- Cs2TlCuVTe4 (space group P212121): r2SCAN, quasi-harmonic to first order, at constant pressure, with the electrons' part, if any r2SCAN isobaric heat capacity at 300 K 225.0 J/(mol K)
- Au5SrSb2 (space group Immm, #71): r²SCAN distance to the convex hull 65 meV/atom, crystal binding energy relative to isolated atoms 3.33 eV per atom, density of states at the Fermi level 0.33 per eV per atom, Sommerfeld constant without mass enhancement 6.16 mJ/(mol K²), ρ 11.83 g/cm3, formation enthalpy with spin-orbit coupling -0.325 eV per atom